Computed values

1. monoclinic Ca4Ag5Sn3 (space group Cm): DFT (r2SCAN) nearest-neighbour bond length d(Ag–Sn) 2.75 angstrom, NN Ag–Ag separation 2.77 angstrom, nearest-neighbour bond length d(Ca–Ag) 3.17 angstrom